DFT results

According to HSE06 with spin-orbit coupling where it matters, at 300 K, orthorhombic perovskite bismuth indate in Pna21, No. 33 has a density of states effective mass for electrons m_de with the HSE06 hybrid functional of 3.41 m_0.